Formula  Space group  System  Method  Remark  Result
PdSe  P42/m  electrons  HSE06 + spin-orbit coupling  -  Seebeck coefficient at 600 K (doping 1e+18 per cm³) -160 μV/K; Seebeck coefficient at 600 K (doping 1e+19 per cm³) -226 μV/K; Seebeck coefficient at 600 K (doping 1e+20 per cm³) -97 μV/K
triclinic SrC2O4·H2O  P-1  conduction-band electrons  r²SCAN + spin-orbit coupling  -  Seebeck coefficient at 600 K (doping 1e+18 per cm³) -747 μV/K; Seebeck coefficient at 600 K (doping 1e+19 per cm³) -549 μV/K; Seebeck coefficient at 600 K (doping 1e+20 per cm³) -350 μV/K; Seebeck coefficient at 600 K (doping 1e+21 per cm³) -152 μV/K
monoclinic AgGe2BO6  C2/c  positive charge carriers (holes)  r²SCAN + spin-orbit coupling  The holes are so heavy that they may hop rather than move in bands, which the calculation assumes  Seebeck coefficient at 600 K (doping 1e+18 per cm³) 842 μV/K; Seebeck coefficient at 600 K (doping 1e+19 per cm³) 644 μV/K; Seebeck coefficient at 600 K (doping 1e+20 per cm³) 445 μV/K; Seebeck coefficient at 600 K (doping 1e+21 per cm³) 244 μV/K
monoclinic ordered CaHf0.5Zr0.5O3  P21/c  positive charge carriers (holes)  HSE06 + spin-orbit coupling  -  Seebeck coefficient at 600 K (doping 1e+18 per cm³) 762 μV/K; Seebeck coefficient at 600 K (doping 1e+19 per cm³) 564 μV/K; Seebeck coefficient at 600 K (doping 1e+20 per cm³) 370 μV/K; Seebeck coefficient at 600 K (doping 1e+21 per cm³) 197 μV/K